Calculated properties

monoclinic Ca3SiO4Cl2 (space group P21/c) / r2SCAN / effective electron mass at 14° to the a* axis: 0.49 m_e / electron m* (∥ b): 0.60 m_e / electron effective mass along a direction 14° from [001]: 0.63 m_e
SrInB2O6 (space group R-3) / PBEsol / E_form: -2.28 eV atom⁻¹
AlB2-type HfB2 (space group P6/mmm), Re substituting for Hf, 1 of 8 replaced / LDA / density of states within about 0.4 eV of the Fermi energy: 0.183 states/eV per atom
Sc2Mo4Al3C3 (space group Cmcm) / r2SCAN / E_form: -0.46 eV atom⁻¹
orthorhombic FeSi2 (space group Cmce) / Boltzmann equation in r2SCAN / relative coherence contribution to the lattice thermal conductivity at 300 K (BTE, r2SCAN): 3.00 % / lattice thermal conductivity anisotropy ratio κ_max/κ_min at 300 K (BTE, r2SCAN): 1.02 / smallest principal value of the lattice thermal conductivity tensor at 300 K from the Boltzmann transport equation with r²SCAN: 26.55 W/m·K / r2SCAN Boltzmann-equation mean phonon linewidth relative to frequency at 300 K: 0.30 % / mean phonon thermal conductivity at 300 K calculated with the r2SCAN functional: 26.9 W/m·K [lab value: thermal conductivity 12.2 W/(m K) (polycrystal, 293 K)]
orthorhombic RbFe2Se3 (space group Cmcm), at a temperature of 600 K / r2SCAN+rVV10 / frequency at which the normalised accumulated lattice thermal conductivity for 100 nm crystallites reaches 50%: 45 cm^-1 / frequency at which the normalised accumulated lattice thermal conductivity for 100 nm crystallites reaches 90%: 204 cm^-1
tetragonal SrBi2Ta2O9, n-type carriers / r2SCAN+SOC / Seebeck coefficient at 600 K and a carrier concentration of 1e+18 cm⁻³: -618 uV/K / Seebeck coefficient at 600 K and a carrier concentration of 1e+19 cm⁻³: -420 uV/K / Seebeck coefficient at 600 K and a carrier concentration of 1e+20 cm⁻³: -228 uV/K / Seebeck coefficient at 600 K and a carrier concentration of 1e+21 cm⁻³: -59 uV/K
trigonal Ba2MgH6 (space group P-3m1), mobile holes (h⁺) / r2SCAN+SOC / Seebeck coefficient at 900 K and a carrier concentration of 1e+18 cm⁻³: 770 uV/K / Seebeck coefficient at 900 K and a carrier concentration of 1e+19 cm⁻³: 571 uV/K / Seebeck coefficient at 900 K and a carrier concentration of 1e+20 cm⁻³: 373 uV/K / Seebeck coefficient at 900 K and a carrier concentration of 1e+21 cm⁻³: 177 uV/K